Simulation summary

When the hexagonal La(0001)/orthorhombic RbO(011) contact is calculated with r2SCAN+rVV10 with HSE06 band edges (remark: this method failed a lab check: a barrier's change between two metals on one substrate), the Schottky barrier Φ_n is 0.892 eV and the Schottky barrier Φ_p is 2.61 eV.
When amorphous Lu0.8Hf0.2O1.6 on Ge is calculated with r2SCAN with hybrid band edges (remark: a learned potential made the glass; this method failed its lab check), the CBO (Lu0.8Hf0.2O1.6 minus Ge) is 2.73 eV and the VBO (barrier for holes from Ge into Lu0.8Hf0.2O1.6) is 2.466 eV.
When VZn3 on β-Ga2O3(100) is calculated with r2SCAN with HSE06 band edges (remark: this method failed its lab check), the Schottky barrier Φ_n is 0.40 eV and the Schottky barrier Φ_p is 3.78 eV.
We ran r2SCAN+rVV10 with HSE06 band edges on the hexagonal Tm(10-11)/α-CaF2(111) contact (remark: this method failed a lab check: a barrier's change between two metals on one substrate; 4f levels left out) and found that its Schottky barrier Φ_n is 1.73 eV and its Schottky barrier Φ_p is 7.77 eV.